At the r2SCAN level, BaAgSF [P4/nmm] shows a density of 5.83 g/cm³, an energy above competing phases of -31 meV/atom and a cohesive energy of 4.46 eV/atom.